At the first-order quasi-harmonic phonons in HSE06 (with r2SCAN's k-mesh correction) level, MgZr2O5 (Cmcm) shows a HSE06 volume at 300 K including vibrational effects of 13.53 Å^3/atom, a HSE06 share of the thermal expansion from γ > 0 modes offset by γ < 0 modes at 300 K of 4 %, a coefficient of thermal expansion α_a at 300 K calculated with the HSE06 hybrid functional of 4.8 ×10⁻⁶ K⁻¹, a coefficient of linear thermal expansion α_b along b at 300 K calculated with the HSE06 hybrid functional of 5.1 ×10⁻⁶ K⁻¹, a HSE06 α_c at 300 K of 8.5 ×10⁻⁶ K⁻¹ and a lowest principal CTE at 300 K (HSE06) of 4.8 ×10⁻⁶ K⁻¹.